Simulation summary

Within r²SCAN, H6O2KAlF6 [No. 205] is found to have a heat capacity at constant volume (50 K) of 45 J/(mol K), a heat capacity at constant volume (100 K) of 102 J/(mol K), a heat capacity at constant volume (200 K) of 179 J/(mol K), a heat capacity at constant volume (298 K) of 224 J/(mol K), a heat capacity at constant volume (600 K) of 294 J/(mol K) and a heat capacity at constant volume (1000 K) of 339 J/(mol K).
Within r²SCAN+U, VSrO3 [No. 2] is found to have a heat capacity at constant volume (50 K) of 19.5 J/(mol K), a heat capacity at constant volume (100 K) of 45.5 J/(mol K), a heat capacity at constant volume (200 K) of 78.5 J/(mol K), a heat capacity at constant volume (298 K) of 96.0 J/(mol K), a heat capacity at constant volume (600 K) of 115.5 J/(mol K) and a heat capacity at constant volume (1000 K) of 121.0 J/(mol K).
Mg2CdZn2Te5 [I-4m2] was studied in r²SCAN+rVV10, where its heat capacity at constant volume (50 K) equals 107 J/(mol K), its heat capacity at constant volume (100 K) equals 180 J/(mol K), its heat capacity at constant volume (200 K) equals 226 J/(mol K), its heat capacity at constant volume (298 K) equals 238 J/(mol K), its heat capacity at constant volume (600 K) equals 247 J/(mol K) and its heat capacity at constant volume (1000 K) equals 248 J/(mol K).
Within r²SCAN+rVV10, Ba5Sb3F [No. 140] is found to have a heat capacity at constant volume (50 K) of 135.0 J/(mol K), a heat capacity at constant volume (100 K) of 189.0 J/(mol K), a heat capacity at constant volume (200 K) of 214.2 J/(mol K), a heat capacity at constant volume (298 K) of 219.6 J/(mol K), a heat capacity at constant volume (600 K) of 223.2 J/(mol K) and a heat capacity at constant volume (1000 K) of 224.1 J/(mol K).
Within r²SCAN, SnCr4Se8 [No. 216] is found to have a heat capacity at constant volume (50 K) of 92 J/(mol K), a heat capacity at constant volume (100 K) of 203 J/(mol K), a heat capacity at constant volume (200 K) of 283 J/(mol K), a heat capacity at constant volume (298 K) of 304 J/(mol K), a heat capacity at constant volume (600 K) of 320 J/(mol K) and a heat capacity at constant volume (1000 K) of 322 J/(mol K).
Measurements on ZrW2O8 (α, P213) find a heat capacity of 207.01 J/(mol K) (298.15 K). Within r²SCAN+rVV10, ZrW2O8 (zirconium tungstate) [No. 12] is found to have a heat capacity at constant volume (50 K) of 41 J/(mol K), a heat capacity at constant volume (100 K) of 97 J/(mol K), a heat capacity at constant volume (200 K) of 166 J/(mol K), a heat capacity at constant volume (298 K) of 202 J/(mol K), a heat capacity at constant volume (600 K) of 249 J/(mol K) and a heat capacity at constant volume (1000 K) of 264 J/(mol K).
ScGd3O6 [No. 36] was studied in r²SCAN, where its heat capacity at constant volume (50 K) equals 37 J/(mol K), its heat capacity at constant volume (100 K) equals 91 J/(mol K), its heat capacity at constant volume (200 K) equals 167 J/(mol K), its heat capacity at constant volume (298 K) equals 203 J/(mol K), its heat capacity at constant volume (600 K) equals 236 J/(mol K) and its heat capacity at constant volume (1000 K) equals 244 J/(mol K).
Within r²SCAN+rVV10, GaGeSe3 [No. 162] is found to have a heat capacity at constant volume (50 K) of 44.0 J/(mol K), a heat capacity at constant volume (100 K) of 84.5 J/(mol K), a heat capacity at constant volume (200 K) of 111.0 J/(mol K), a heat capacity at constant volume (298 K) of 118.0 J/(mol K), a heat capacity at constant volume (600 K) of 123.0 J/(mol K) and a heat capacity at constant volume (1000 K) of 124.0 J/(mol K).
Within r²SCAN, CuRuF7 [Imma] is found to have a heat capacity at constant volume (50 K) of 46.8 J/(mol K), a heat capacity at constant volume (100 K) of 96.3 J/(mol K), a heat capacity at constant volume (200 K) of 153.9 J/(mol K), a heat capacity at constant volume (298 K) of 182.7 J/(mol K), a heat capacity at constant volume (600 K) of 211.5 J/(mol K) and a heat capacity at constant volume (1000 K) of 219.6 J/(mol K).
Experiment gives CaB2O4 (Pbcn) a heat capacity of 104 J/(mol K) (298 K). calciborite (calcium metaborate) (CaB2O4) [No. 56] was studied in r²SCAN, where its heat capacity at constant volume (50 K) equals 9.1 J/(mol K), its heat capacity at constant volume (100 K) equals 32.2 J/(mol K), its heat capacity at constant volume (200 K) equals 70.7 J/(mol K), its heat capacity at constant volume (298 K) equals 98.0 J/(mol K), its heat capacity at constant volume (600 K) equals 142.1 J/(mol K) and its heat capacity at constant volume (1000 K) equals 161.0 J/(mol K).
Ni2SrP2 [No. 139] was studied in r²SCAN, where its heat capacity at constant volume (50 K) equals 32.0 J/(mol K), its heat capacity at constant volume (100 K) equals 69.5 J/(mol K), its heat capacity at constant volume (200 K) equals 103.0 J/(mol K), its heat capacity at constant volume (298 K) equals 114.0 J/(mol K), its heat capacity at constant volume (600 K) equals 122.0 J/(mol K) and its heat capacity at constant volume (1000 K) equals 123.5 J/(mol K).
Sr2BN2Br [R-3m] was studied in r²SCAN, where its heat capacity at constant volume (50 K) equals 41.4 J/(mol K), its heat capacity at constant volume (100 K) equals 74.4 J/(mol K), its heat capacity at constant volume (200 K) equals 104.4 J/(mol K), its heat capacity at constant volume (298 K) equals 118.2 J/(mol K), its heat capacity at constant volume (600 K) equals 135.6 J/(mol K) and its heat capacity at constant volume (1000 K) equals 143.4 J/(mol K).
Within r²SCAN, ZnGeO3 [C2/c] is found to have a heat capacity at constant volume (50 K) of 14.5 J/(mol K), a heat capacity at constant volume (100 K) of 40.0 J/(mol K), a heat capacity at constant volume (200 K) of 74.0 J/(mol K), a heat capacity at constant volume (298 K) of 93.0 J/(mol K), a heat capacity at constant volume (600 K) of 114.0 J/(mol K) and a heat capacity at constant volume (1000 K) of 120.5 J/(mol K).
Within r²SCAN, SnSrS3 [No. 63] is found to have a heat capacity at constant volume (50 K) of 32.5 J/(mol K), a heat capacity at constant volume (100 K) of 73.5 J/(mol K), a heat capacity at constant volume (200 K) of 106.5 J/(mol K), a heat capacity at constant volume (298 K) of 116.0 J/(mol K), a heat capacity at constant volume (600 K) of 122.5 J/(mol K) and a heat capacity at constant volume (1000 K) of 124.0 J/(mol K).
CoRu7 [P-6m2] was studied in r²SCAN, where its heat capacity at constant volume (50 K) equals 30.4 J/(mol K), its heat capacity at constant volume (100 K) equals 108.0 J/(mol K), its heat capacity at constant volume (200 K) equals 168.8 J/(mol K), its heat capacity at constant volume (298 K) equals 184.8 J/(mol K), its heat capacity at constant volume (600 K) equals 196.0 J/(mol K) and its heat capacity at constant volume (1000 K) equals 198.4 J/(mol K).
Within r²SCAN, Mg4Sb2O9 [P-3c1] is found to have a heat capacity at constant volume (50 K) of 18 J/(mol K), a heat capacity at constant volume (100 K) of 78 J/(mol K), a heat capacity at constant volume (200 K) of 201 J/(mol K), a heat capacity at constant volume (298 K) of 272 J/(mol K), a heat capacity at constant volume (600 K) of 342 J/(mol K) and a heat capacity at constant volume (1000 K) of 362 J/(mol K).
Bi2Mg2Sr [No. 164] was studied in r²SCAN+rVV10, where its heat capacity at constant volume (50 K) equals 55.0 J/(mol K), its heat capacity at constant volume (100 K) equals 91.5 J/(mol K), its heat capacity at constant volume (200 K) equals 114.0 J/(mol K), its heat capacity at constant volume (298 K) equals 119.5 J/(mol K), its heat capacity at constant volume (600 K) equals 123.5 J/(mol K) and its heat capacity at constant volume (1000 K) equals 124.0 J/(mol K).
Within r²SCAN+rVV10, WMo3Te2Se6 [P3m1] is found to have a heat capacity at constant volume (50 K) of 68 J/(mol K), a heat capacity at constant volume (100 K) of 170 J/(mol K), a heat capacity at constant volume (200 K) of 253 J/(mol K), a heat capacity at constant volume (298 K) of 277 J/(mol K), a heat capacity at constant volume (600 K) of 294 J/(mol K) and a heat capacity at constant volume (1000 K) of 298 J/(mol K).
Within r²SCAN, NaC2O3N2H3 [No. 11] is found to have a heat capacity at constant volume (50 K) of 30 J/(mol K), a heat capacity at constant volume (100 K) of 67 J/(mol K), a heat capacity at constant volume (200 K) of 106 J/(mol K), a heat capacity at constant volume (298 K) of 134 J/(mol K), a heat capacity at constant volume (600 K) of 194 J/(mol K) and a heat capacity at constant volume (1000 K) of 229 J/(mol K).
Within r²SCAN+rVV10, Bi3InSn2Se8 [C2/m] is found to have a heat capacity at constant volume (50 K) of 181 J/(mol K), a heat capacity at constant volume (100 K) of 283 J/(mol K), a heat capacity at constant volume (200 K) of 330 J/(mol K), a heat capacity at constant volume (298 K) of 340 J/(mol K), a heat capacity at constant volume (600 K) of 347 J/(mol K) and a heat capacity at constant volume (1000 K) of 349 J/(mol K).
BaBi2Nb2O9 (BBN) [No. 36] was studied in r²SCAN, where its heat capacity at constant volume (50 K) equals 62 J/(mol K), its heat capacity at constant volume (100 K) equals 137 J/(mol K), its heat capacity at constant volume (200 K) equals 234 J/(mol K), its heat capacity at constant volume (298 K) equals 281 J/(mol K), its heat capacity at constant volume (600 K) equals 328 J/(mol K) and its heat capacity at constant volume (1000 K) equals 342 J/(mol K).
Ta7LuO19 [No. 188] was studied in r²SCAN, where its heat capacity at constant volume (50 K) equals 86 J/(mol K), its heat capacity at constant volume (100 K) equals 216 J/(mol K), its heat capacity at constant volume (200 K) equals 402 J/(mol K), its heat capacity at constant volume (298 K) equals 502 J/(mol K), its heat capacity at constant volume (600 K) equals 616 J/(mol K) and its heat capacity at constant volume (1000 K) equals 651 J/(mol K).
Experimentally, Ta2C (hexagonal, P-3m1) has a heat capacity of 60.9 J/(mol K) (298 K). Within r²SCAN, Ta2C (ditantalum carbide) [No. 60] is found to have a heat capacity at constant volume (50 K) of 14.1 J/(mol K), a heat capacity at constant volume (100 K) of 34.5 J/(mol K), a heat capacity at constant volume (200 K) of 50.4 J/(mol K), a heat capacity at constant volume (298 K) of 59.4 J/(mol K), a heat capacity at constant volume (600 K) of 69.9 J/(mol K) and a heat capacity at constant volume (1000 K) of 72.9 J/(mol K).
Within r²SCAN+rVV10, MnAsSe4 [C2/m] is found to have a heat capacity at constant volume (50 K) of 46.2 J/(mol K), a heat capacity at constant volume (100 K) of 99.6 J/(mol K), a heat capacity at constant volume (200 K) of 133.2 J/(mol K), a heat capacity at constant volume (298 K) of 142.2 J/(mol K), a heat capacity at constant volume (600 K) of 147.6 J/(mol K) and a heat capacity at constant volume (1000 K) of 148.8 J/(mol K).